DFT results

double perovskite Sr2TmRuO6, at a temperature of 300 K | DFT-r2SCAN | cubic anharmonic force as a percentage of the harmonic force at classical thermal displacements: 15 | four-phonon share of heat-carrying phonon scattering in per cent: 10 | percentage of κ_lat carried by phonon coherences: 12
Ba2SnOF6 [Cc], at a temperature of 300 K | DFT-r2SCAN | cubic anharmonic force as a percentage of the harmonic force at classical thermal displacements: 20 | four-phonon share of heat-carrying phonon scattering in per cent: 15 | percentage of κ_lat carried by phonon coherences: 33
C2H6Hg2O6S2 [C2/c], under an applied pressure of 4.5 GPa | rVV10 | lowest optical-branch frequency at the BZ center (negative for an imaginary mode): 25.61 cm^-1
RhS2Br12 [R-3m] | r²SCAN+rVV10 | average Bader volume of Rh: 14.2 Å^3 | average Bader volume of S: 17.2 Å^3 | average Bader volume of Br: 35.1 Å^3
NbSn2S3Se3 [R3], at 6 GPa | r²SCAN+rVV10 (remark: doubtful: the average over energy may be far from the value at the Fermi level itself, and can even change the other way) | N(E) within ~0.2 eV of E_F: 0.223 states/eV per atom
V2Se3 [C2/m], -1.6% [010] uniaxial strain | rVV10 | total energy per atom referenced to zero strain: 2.581 meV per atom | uniaxial stress (tension positive): -2.569 GPa
ilmenite-type LiNbO3, -1% equibiaxial strain in (11-20) | DFT-HSE06 | calculated direct band gap: 5.560 eV | total energy per atom referenced to zero strain: 1.142 meV per atom | mean in-plane stress σ_∥ (positive = tensile): -1.647 GPa; vs lab value: unstrained LiNbO3 (R3c): smallest direct gap 3.8 eV (single crystal, optical absorption)
Sc2SiSb [Cmcm] | DFT-r2SCAN | calculated fundamental gap including spin–orbit effects: 0.00 eV
C6H8N10O10 [P-1] | r²SCAN+rVV10 | minimum hydrogen–nitrogen bond distance d_min: 1.02 Å | minimum oxygen–nitrogen bond distance d_min: 1.23 Å | minimum carbon–nitrogen bond distance d_min: 1.30 Å | minimum carbon–oxygen bond distance d_min: 1.35 Å
AgZnAl2 [R3m] | DFT-r2SCAN | Fermi-level DOS projected onto Ag 4d orbitals (per eV per Ag atom): 0.023 | Fermi-level DOS projected onto Zn 3d orbitals (per eV per Zn atom): 0.006 | Fermi-level DOS projected onto Al 3p orbitals (per eV per Al atom): 0.16
monoclinic AgSbS2 [C2/c], tin incorporated on the antimony sublattice | r²SCAN with HSE06 band edges | number of unpaired electrons in the 0 charge state: 1 | number of unpaired electrons in the -1 charge state: 0.00
Li3GdSb2 [P-3m1], at 600 K | DFT-r2SCAN | phonon frequency below which 50% of the heat is carried: 47 cm^-1 | phonon frequency below which 90% of the heat is carried: 77 cm^-1
PtS2 [Pnma] | DFT-r2SCAN | Pugh's ratio B/G: 1.97 | speed of longitudinal sound waves: 4.37 km/s | speed of sound (transverse waves): 2.41 km/s | mean sound speed: 2.68 km/s | θ_D: 301 K | minimum lattice contribution to the thermal conductivity: 0.73 W/(m K)
MnIn2SeS3 [P1], at a temperature of 300 K | r²SCAN+rVV10 | κ_L along a: 4.4 W/(m K) | lattice contribution to the b-axis thermal conductivity: 4.7 W/(m K) | LTC along the c-axis: 6.2 W/(m K)
Cu5Al2Te7 [C2] | r²SCAN+rVV10 | ρλ product along the least favorable axis: 29.8 ×10⁻¹⁶ Ω m²
Sc2HfCu3 [Cmmm] | DFT-r2SCAN | Fermi-level density of states g(E_F) in the presence of SOC: 0.77 per eV per atom | cohesive energy with SOC: 4.49 eV/atom
Sc2MnNi2 [Immm] | MACE-MPA-0 (machine-learned potential) (remark: not the ground state) | average volume per atom: 16 Å³/atom
Mg2CoPt9 [P4/mmm] | DFT-r2SCAN | cobalt 3d occupation number per atom: 7.5 | normalized first moment of the occupied Co 3d projected density of states about E_F: -2.93 eV | platinum 5d occupation number per atom: 9.0 | normalized first moment of the occupied Pt 5d projected density of states about E_F: -3.45 eV
Sr2Pd3Sn2 [C2/m] | DFT-r2SCAN | R(450 nm): 41 % | R(550 nm): 47 % | R(633 nm): 52 % | R(650 nm): 53 %
TlAsBr3 [C2/m] | r²SCAN+rVV10 | hole mass 8° off the a-axis: 0.75 m0 | m*_h,b: 1.0 m0 | m_h* (8° from c*): 3.8 m0
Mn7Fe3 [P21] | DFT-r2SCAN | g(E_F): 0.71 per eV per atom
TlBa2SbO6 [Fm-3m] | DFT-r2SCAN | highest nuclear quadrupole resonance frequency of oxygen: 2.23 MHz
Hf2ZrNi4As4 [Pm] | DFT-r2SCAN | hafnium 5d occupation number per atom: 3.2 | normalized first moment of the occupied Hf 5d projected density of states about E_F: -3.34 eV | zirconium 4d occupation number per atom: 3.2 | normalized first moment of the occupied Zr 4d projected density of states about E_F: -3.11 eV | nickel 3d occupation number per atom: 8.9 | normalized first moment of the occupied Ni 3d projected density of states about E_F: -2.31 eV
BiSb3Te6 [R-3m], tellurium on the bismuth site | r²SCAN+rVV10 with HSE06 band edges | charge-state transition level (0/+) referenced to the VBM: 0.41 eV | charge-state transition level (0/+) under the CBM: 0.12 eV
CdHf(PO4)2 [C2/m] | DFT-r2SCAN | formation energy relative to the convex hull: 27 meV per atom | cohesion energy: 5.72 eV/atom | crystal density: 5.13 g/cm^3 | heat of formation with spin-orbit effects included: -2.645 eV/atom
Ag3NbSe4 [P-43m] | r²SCAN and r²SCAN+rVV10 | max. EO coefficient r_ij: 0.44 pm/V | maximum n³r: 5.74 pm/V | maximum electro-optic figure of merit n³r/ε (ε along the field): 0.98 pm/V | refractive index (RI): 2.347
LaAm4N5 [I4/m] | DFT-HSE06 | calculated band gap in one spin channel: 1.63 eV
Sc5AgIn4 [P4/mmm] | DFT-r2SCAN | ε_2^inter(3 eV): 12 | ε_2^inter(5 eV): 11
YLi2Ga2 [I4/mmm] | DFT-r2SCAN | average volume per atom: 18 Å³/atom
La2RhIr4Ge3 [P-4m2] | DFT-r2SCAN | mean interband ε″ (800–2500 nm): 36
Rb2KTlI4 [P2/m] | r²SCAN+rVV10 | energy spacing of the two uppermost valence bands: 0.47 eV
TeO3 (0001) (R-3c) with an YOF (0001) (R-3m) overlayer | r²SCAN+rVV10 with HSE06 band edges | valence band offset E_v(YOF) − E_v(TeO3): 2.22 eV | conduction band offset E_c(YOF) − E_c(TeO3): 5.74 eV